{"formula": "BaIn₆", "sg": "P4/nbm, no. 125", "xc": "r2SCAN", "free-carrier plasma frequency [eV]": 3.58, "root-mean-square Fermi velocity [×10⁵ m/s]": 7.21, "ρλ [×10⁻¹⁶ Ω m²]": 29.8, "smallest principal plasma frequency [eV]": 2.40, "maximum plasma frequency [eV]": 4.05, "ρ0λ along the best axis [×10⁻¹⁶ Ω m²]": 24.0}
{"formula": "Ni₂SnSb", "sg": "P6̄m2, no. 187", "xc": "r2SCAN", "free-carrier plasma frequency [eV]": 6.30, "root-mean-square Fermi velocity [×10⁵ m/s]": 7.21, "ρλ [×10⁻¹⁶ Ω m²]": 9.66, "smallest principal plasma frequency [eV]": 4.84, "maximum plasma frequency [eV]": 6.91, "ρ0λ along the best axis [×10⁻¹⁶ Ω m²]": 8.08}
{"formula": "NaAuGe", "sg": "Imm2, no. 44", "xc": "r2SCAN", "free-carrier plasma frequency [eV]": 4.66, "root-mean-square Fermi velocity [×10⁵ m/s]": 8.06, "ρλ [×10⁻¹⁶ Ω m²]": 19.1, "smallest principal plasma frequency [eV]": 3.24, "maximum plasma frequency [eV]": 5.70, "ρ0λ along the best axis [×10⁻¹⁶ Ω m²]": 12.9}
{"formula": "In2Te3", "sg": "C2/m", "xc": "r²SCAN+rVV10", "free-carrier plasma frequency [eV]": 0.67, "root-mean-square Fermi velocity [×10⁵ m/s]": 2.16, "ρλ [×10⁻¹⁶ Ω m²]": 261, "smallest principal plasma frequency [eV]": 0.62, "maximum plasma frequency [eV]": 0.74, "ρ0λ along the best axis [×10⁻¹⁶ Ω m²]": 233}
{"formula": "ZrNiRhZn", "sg": "F4̄3m, no. 216", "xc": "r2SCAN", "free-carrier plasma frequency [eV]": 5.07, "root-mean-square Fermi velocity [×10⁵ m/s]": 4.62, "ρλ [×10⁻¹⁶ Ω m²]": 9.34}
{"formula": "TiAs₂Te₆", "sg": "C2/m, no. 12", "xc": "r²SCAN+rVV10", "free-carrier plasma frequency [eV]": 3.52, "root-mean-square Fermi velocity [×10⁵ m/s]": 5.58, "ρλ [×10⁻¹⁶ Ω m²]": 24.0, "smallest principal plasma frequency [eV]": 2.24, "maximum plasma frequency [eV]": 4.72, "ρ0λ along the best axis [×10⁻¹⁶ Ω m²]": 14.2}
{"formula": "NiIn₂SnTe", "sg": "P4/mmm, no. 123", "xc": "r²SCAN+rVV10", "free-carrier plasma frequency [eV]": 2.86, "root-mean-square Fermi velocity [×10⁵ m/s]": 6.06, "ρλ [×10⁻¹⁶ Ω m²]": 37.8, "smallest principal plasma frequency [eV]": 2.62, "maximum plasma frequency [eV]": 3.30, "ρ0λ along the best axis [×10⁻¹⁶ Ω m²]": 29.3}
{"formula": "PtCu2Zn8", "sg": "Imm2", "xc": "r2SCAN", "free-carrier plasma frequency [eV]": 6.45, "root-mean-square Fermi velocity [×10⁵ m/s]": 9.42, "ρλ [×10⁻¹⁶ Ω m²]": 11.8, "smallest principal plasma frequency [eV]": 5.39, "maximum plasma frequency [eV]": 7.22, "ρ0λ along the best axis [×10⁻¹⁶ Ω m²]": 9.95}
{"formula": "Fe7Ge3", "sg": "C2/m", "xc": "r2SCAN", "free-carrier plasma frequency [eV]": 4.79, "root-mean-square Fermi velocity [×10⁵ m/s]": 4.66, "ρλ [×10⁻¹⁶ Ω m²]": 11.8, "smallest principal plasma frequency [eV]": 4.33, "maximum plasma frequency [eV]": 5.11, "ρ0λ along the best axis [×10⁻¹⁶ Ω m²]": 10.9}
{"formula": "Ba₂Sr₃Ge₃Si₄", "sg": "P6̄2m, no. 189", "xc": "r2SCAN", "free-carrier plasma frequency [eV]": 2.28, "root-mean-square Fermi velocity [×10⁵ m/s]": 4.82, "ρλ [×10⁻¹⁶ Ω m²]": 47.5, "smallest principal plasma frequency [eV]": 0.81, "maximum plasma frequency [eV]": 3.77, "ρ0λ along the best axis [×10⁻¹⁶ Ω m²]": 17.8}
{"formula": "La₆Mg₂₃S", "sg": "Fm3̄m, no. 225", "xc": "r2SCAN", "free-carrier plasma frequency [eV]": 1.99, "root-mean-square Fermi velocity [×10⁵ m/s]": 2.25, "ρλ [×10⁻¹⁶ Ω m²]": 34.2}
{"formula": "MnCu4Zn15", "sg": "P4/mmm", "xc": "r2SCAN", "free-carrier plasma frequency [eV]": 7.20, "root-mean-square Fermi velocity [×10⁵ m/s]": 10.5, "ρλ [×10⁻¹⁶ Ω m²]": 10.8, "smallest principal plasma frequency [eV]": 6.51, "maximum plasma frequency [eV]": 7.53, "ρ0λ along the best axis [×10⁻¹⁶ Ω m²]": 9.84}
{"formula": "LaPd₅As₂", "sg": "Immm, no. 71", "xc": "r2SCAN", "free-carrier plasma frequency [eV]": 2.97, "root-mean-square Fermi velocity [×10⁵ m/s]": 3.35, "ρλ [×10⁻¹⁶ Ω m²]": 19.9, "smallest principal plasma frequency [eV]": 2.84, "maximum plasma frequency [eV]": 3.20, "ρ0λ along the best axis [×10⁻¹⁶ Ω m²]": 16.7}
{"formula": "In4SbSe3", "sg": "I4/mmm", "xc": "r²SCAN+rVV10", "free-carrier plasma frequency [eV]": 5.35, "root-mean-square Fermi velocity [×10⁵ m/s]": 9.15, "ρλ [×10⁻¹⁶ Ω m²]": 16.4, "smallest principal plasma frequency [eV]": 5.09, "maximum plasma frequency [eV]": 5.47, "ρ0λ along the best axis [×10⁻¹⁶ Ω m²]": 15.3}
{"formula": "Ca2Au5Si3", "sg": "Cmc21", "xc": "r2SCAN", "free-carrier plasma frequency [eV]": 3.35, "root-mean-square Fermi velocity [×10⁵ m/s]": 4.98, "ρλ [×10⁻¹⁶ Ω m²]": 22.9, "smallest principal plasma frequency [eV]": 2.35, "maximum plasma frequency [eV]": 4.50, "ρ0λ along the best axis [×10⁻¹⁶ Ω m²]": 12.9}
{"formula": "Ba2Pt4InGe3", "sg": "P-4m2", "xc": "r2SCAN", "free-carrier plasma frequency [eV]": 4.06, "root-mean-square Fermi velocity [×10⁵ m/s]": 4.89, "ρλ [×10⁻¹⁶ Ω m²]": 15.7, "smallest principal plasma frequency [eV]": 3.34, "maximum plasma frequency [eV]": 4.37, "ρ0λ along the best axis [×10⁻¹⁶ Ω m²]": 12.9}
{"formula": "Sc₂RuGaC", "sg": "P4/mmm, no. 123", "xc": "r2SCAN", "free-carrier plasma frequency [eV]": 4.77, "root-mean-square Fermi velocity [×10⁵ m/s]": 5.41, "ρλ [×10⁻¹⁶ Ω m²]": 12.0, "smallest principal plasma frequency [eV]": 4.45, "maximum plasma frequency [eV]": 5.36, "ρ0λ along the best axis [×10⁻¹⁶ Ω m²]": 9.35}
{"formula": "NbRhPd₂", "sg": "P4/mmm, no. 123", "xc": "r2SCAN", "free-carrier plasma frequency [eV]": 3.37, "root-mean-square Fermi velocity [×10⁵ m/s]": 4.86, "ρλ [×10⁻¹⁶ Ω m²]": 26.0, "smallest principal plasma frequency [eV]": 3.34, "maximum plasma frequency [eV]": 3.41, "ρ0λ along the best axis [×10⁻¹⁶ Ω m²]": 24.0}
{"formula": "CrFe5Ni6", "sg": "C2/m", "xc": "r2SCAN", "free-carrier plasma frequency [eV]": 3.81, "root-mean-square Fermi velocity [×10⁵ m/s]": 3.31, "ρλ [×10⁻¹⁶ Ω m²]": 14.3, "smallest principal plasma frequency [eV]": 3.62, "maximum plasma frequency [eV]": 4.01, "ρ0λ along the best axis [×10⁻¹⁶ Ω m²]": 13.1}
{"formula": "TaPdSe₅", "sg": "Cmcm, no. 63", "xc": "r²SCAN+rVV10", "free-carrier plasma frequency [eV]": 3.35, "root-mean-square Fermi velocity [×10⁵ m/s]": 6.91, "ρλ [×10⁻¹⁶ Ω m²]": 31.7, "smallest principal plasma frequency [eV]": 0.56, "maximum plasma frequency [eV]": 4.61, "ρ0λ along the best axis [×10⁻¹⁶ Ω m²]": 18.1}
{"formula": "YPd₁₄Sn", "sg": "P4/mmm, no. 123", "xc": "r2SCAN", "free-carrier plasma frequency [eV]": 3.61, "root-mean-square Fermi velocity [×10⁵ m/s]": 2.83, "ρλ [×10⁻¹⁶ Ω m²]": 12.4, "smallest principal plasma frequency [eV]": 3.17, "maximum plasma frequency [eV]": 3.80, "ρ0λ along the best axis [×10⁻¹⁶ Ω m²]": 11.5}
{"formula": "La₂MnNi₃As₄", "sg": "P4̄m2, no. 115", "xc": "r2SCAN", "free-carrier plasma frequency [eV]": 2.44, "root-mean-square Fermi velocity [×10⁵ m/s]": 3.29, "ρλ [×10⁻¹⁶ Ω m²]": 31.0, "smallest principal plasma frequency [eV]": 1.73, "maximum plasma frequency [eV]": 2.73, "ρ0λ along the best axis [×10⁻¹⁶ Ω m²]": 26.3}
{"formula": "GdPo", "sg": "P6̄m2, no. 187", "xc": "r²SCAN+rVV10", "free-carrier plasma frequency [eV]": 1.42, "root-mean-square Fermi velocity [×10⁵ m/s]": 4.48, "ρλ [×10⁻¹⁶ Ω m²]": 116, "smallest principal plasma frequency [eV]": 1.31, "maximum plasma frequency [eV]": 1.62, "ρ0λ along the best axis [×10⁻¹⁶ Ω m²]": 93.2}
{"formula": "La₂Rh₄Ga₃Ge", "sg": "P4̄m2, no. 115", "xc": "r2SCAN", "free-carrier plasma frequency [eV]": 3.54, "root-mean-square Fermi velocity [×10⁵ m/s]": 4.08, "ρλ [×10⁻¹⁶ Ω m²]": 17.5, "smallest principal plasma frequency [eV]": 2.33, "maximum plasma frequency [eV]": 4.01, "ρ0λ along the best axis [×10⁻¹⁶ Ω m²]": 13.9}
{"formula": "La₃CuAl₄", "sg": "Pmmn, no. 59", "xc": "r2SCAN", "free-carrier plasma frequency [eV]": 2.27, "root-mean-square Fermi velocity [×10⁵ m/s]": 2.81, "ρλ [×10⁻¹⁶ Ω m²]": 28.9, "smallest principal plasma frequency [eV]": 1.70, "maximum plasma frequency [eV]": 2.72, "ρ0λ along the best axis [×10⁻¹⁶ Ω m²]": 21.7}
{"formula": "Y2RhAgC", "sg": "P4/mmm", "xc": "r2SCAN", "free-carrier plasma frequency [eV]": 3.92, "root-mean-square Fermi velocity [×10⁵ m/s]": 6.26, "ρλ [×10⁻¹⁶ Ω m²]": 20.6, "smallest principal plasma frequency [eV]": 3.78, "maximum plasma frequency [eV]": 4.19, "ρ0λ along the best axis [×10⁻¹⁶ Ω m²]": 17.6}
{"formula": "Nb₆NiC₄", "sg": "Cmcm, no. 63", "xc": "r2SCAN", "free-carrier plasma frequency [eV]": 2.40, "root-mean-square Fermi velocity [×10⁵ m/s]": 2.36, "ρλ [×10⁻¹⁶ Ω m²]": 22.5, "smallest principal plasma frequency [eV]": 1.87, "maximum plasma frequency [eV]": 2.94, "ρ0λ along the best axis [×10⁻¹⁶ Ω m²]": 15.9}
{"formula": "Pd₅AlSi", "sg": "P4/mmm, no. 123", "xc": "r2SCAN", "free-carrier plasma frequency [eV]": 5.25, "root-mean-square Fermi velocity [×10⁵ m/s]": 7.85, "ρλ [×10⁻¹⁶ Ω m²]": 14.5, "smallest principal plasma frequency [eV]": 5.03, "maximum plasma frequency [eV]": 5.67, "ρ0λ along the best axis [×10⁻¹⁶ Ω m²]": 12.1}
{"formula": "SrPt₂B₂C", "sg": "I4/mmm, no. 139", "xc": "r2SCAN", "free-carrier plasma frequency [eV]": 3.67, "root-mean-square Fermi velocity [×10⁵ m/s]": 7.28, "ρλ [×10⁻¹⁶ Ω m²]": 27.2, "smallest principal plasma frequency [eV]": 3.51, "maximum plasma frequency [eV]": 3.98, "ρ0λ along the best axis [×10⁻¹⁶ Ω m²]": 23.3}
{"formula": "Ag2ZnIn2", "sg": "C2/c", "xc": "r2SCAN", "free-carrier plasma frequency [eV]": 7.02, "root-mean-square Fermi velocity [×10⁵ m/s]": 11.1, "ρλ [×10⁻¹⁶ Ω m²]": 11.7, "smallest principal plasma frequency [eV]": 6.66, "maximum plasma frequency [eV]": 7.70, "ρ0λ along the best axis [×10⁻¹⁶ Ω m²]": 9.88}
{"formula": "EuRhGe₃", "sg": "I4mm, no. 107", "xc": "r2SCAN", "free-carrier plasma frequency [eV]": 3.37, "root-mean-square Fermi velocity [×10⁵ m/s]": 4.32, "ρλ [×10⁻¹⁶ Ω m²]": 19.7, "smallest principal plasma frequency [eV]": 3.17, "maximum plasma frequency [eV]": 3.73, "ρ0λ along the best axis [×10⁻¹⁶ Ω m²]": 15.7}
{"formula": "YRhIn4", "sg": "Cmcm", "xc": "r2SCAN", "free-carrier plasma frequency [eV]": 4.40, "root-mean-square Fermi velocity [×10⁵ m/s]": 6.91, "ρλ [×10⁻¹⁶ Ω m²]": 18.8, "smallest principal plasma frequency [eV]": 3.36, "maximum plasma frequency [eV]": 5.17, "ρ0λ along the best axis [×10⁻¹⁶ Ω m²]": 13.6}